HISS predicts that Zn2C (P63/mmc) has a unit-cell volume of 89.95 Å³ and a number of atoms in the cell of 6.
DFT-PBEsol predicts that SnPbSe2 (P4/mmm) has a unit cell volume of 109.7 Å³ and a number of atoms in the cell of 4.
rVV10 gives TiSnS2Se2 (Cm) a conventional cell volume (Z = 2) of 286.1 Å³ and a volume per atom of 23.84 Å³.
DFT-PBEsol predicts that Ta2TiNb3W8Cr2 (Pm) has a unit-cell volume (16 atoms) of 250.5 Å³.
DFT (r2SCAN) gives TiV2C (Cmcm) a unit cell volume of 183.2 Å³ and a number of formula units Z of 4.
PET-OMat-S (machine-learned potential) gives InAl3Sb4 (P-43m) a conventional cell volume of 253.5 Å³ and a number of formula units Z of 1.
DFT-PBEsol gives La3Y2GaSe4 (Cm) a volume of the unit cell (20 atoms) of 522.7 Å³.
DFT (r2SCAN) predicts that BaSrRu2Rh4In8 (P2/m) has a unit cell volume (16 atoms) of 352.4 Å³.
r²SCAN+rVV10 predicts that Cd2Zn2Te3Se (C2) has a unit cell volume of 473.3 Å³ and a number of atoms in the cell of 16.
DFT (r2SCAN) predicts that Cs2AgCuBrCl5 (Fmm2) has a volume of the conventional unit cell of 1127 Å³, a number of atoms in the cell of 40 and a volume per atom of 28.18 Å³.
DFT (LDA) predicts that InAl3SbAs3 (P3m1) has a unit cell volume of 201.7 Å³ and a number of formula units Z of 1.
rMS-RPBEl predicts that In2Al2PAs3 (Cmmm) has a volume of the unit cell of 326.0 Å³ and a number of formula units Z of 2.
PBE+D3(BJ) predicts that Bi2Sb2STe5 (C2/m) has a cell volume of 622.8 Å³ and a number of formula units Z of 2.
DFT-PBE predicts that HgZnSeTe (R3m) has a cell volume V (hexagonal axes, 12 atoms) of 361.0 Å³.
DFT-PBEsol predicts that TaNbAl6 (Cmmm) has a cell volume (16 atoms) of 249.9 Å³.
PET-OMAD-S (machine-learned potential) predicts that Ta2MoRu3Si3 (Amm2) has a volume of the unit cell (18 atoms) of 254.9 Å³.